TaNbAs₂ (Pmm2) by r²SCAN => unit cell volume 140.0 Å³, number of formula units Z 2, volume per atom 17.50 Å³
LaNiB₃O₇ (Cmme) by r2SCAN+U => cell volume (Z = 4) 438.2 Å³, volume per atom 9.130 Å³
rhombohedral tin monotelluride by PBEsol => unit cell volume (hexagonal axes, 6 atoms) 186.8 Å³, volume per atom 31.14 Å³
Fe₄Co₂B₃ (I4/mcm) by r²SCAN => cell volume (Z = 4) 322.2 Å³
C₄H₂₀B₄Cl₂N₂O₆ (P1̄) by HSE06+D3 => unit-cell volume 358.5 Å³, number of formula units Z 1
ScIrCoIn (F-43m) by PBEsol => cell volume (16 atoms) 247.0 Å³, volume per atom 15.43 Å³
VIrSi (Pnma) by r²SCAN => cell volume (12 atoms) 168.5 Å³
AlSc₂N₃ (P3̄m1) by PBE => conventional cell volume 62.90 Å³, number of formula units Z 1
Pb₅CdS₃Te₃ (P3m1) by PBEsol => conventional cell volume 338.9 Å³, number of atoms in the cell 12
Cr₂O₃(AsO₄) (P1̄) by r2SCAN+U => conventional cell volume 255.8 Å³, number of atoms in the cell 20
RbInO₂ (R3m) by HSEsol => cell volume V (hexagonal axes) 181.3 Å³, number of formula units Z 3, volume per atom 15.11 Å³
BaSr₂Zn₄ (Immm) by HSE06 => unit cell volume (Z = 2) 439.8 Å³